DFT results

Q: What does derived from HSE06, and from the study of self-trapping (r2SCAN, with the carrier's self-interaction removed), with any spin-orbit correction give for Ca3O9Si2Sn [#14]?
A: The calculated bandgap with any SOC correction, minus the depth of the electron polaron level is 3.13 eV.

Q: What does derived from HSE06, and from the study of self-trapping (r2SCAN, with the carrier's self-interaction removed), with any spin-orbit correction give for Ba4Ta2O9 [P321]?
A: The calculated bandgap with any SOC correction, minus the depth of the electron polaron level is 3.90 eV.

Q: What does derived from HSE06, and from the study of self-trapping (r2SCAN, with the carrier's self-interaction removed), with any spin-orbit correction give for BiF6Na [#148]?
A: The calculated bandgap with any SOC correction, minus the depth of the electron polaron level is 3.33 eV.